DFT results

SnCuEr3S7 (P6_3)
functional: r2SCAN meta-GGA
largest shear thickness coupling k2: 3.6 %
largest clamped film e31f: 0.47 C/m²
largest harvesting figure: 1.6 GPa